According to r2SCAN + spin-orbit coupling, Co2Ni4Zn [C2/m, #12] has a magnetic hardness parameter of 0.97, a bound on the energy product of 159 kJ/m³ and a spin magnetisation of 0.90 T.

According to r2SCAN + spin-orbit coupling, ScMn3Ge2 [P63/mmc, #194] has a magnetic hardness parameter of 2.55, a bound on the energy product of 22 kJ/m³ and a spin magnetisation of 0.33 T.